1. HfZn (Pm-3m): DFT-r2SCAN mean Bader basin volume (Hf) 16.7 Å³, mean Bader basin volume (Zn) 18.6 Å³
2. BaPdPtSn (R3m): DFT-r2SCAN interband ε2 (3 eV) 5.5, interband ε2 (5 eV) 4.3
3. LaAuS2 (Pbcm): DFT-r2SCAN volume 23.1 Å³/atom
4. Ti4Ni5Cu (P4/mmm): DFT-r2SCAN colour CIELAB (L*) 74, colour CIELAB (a*) -1, colour CIELAB (b*) -6, colour CIELAB (C*) 6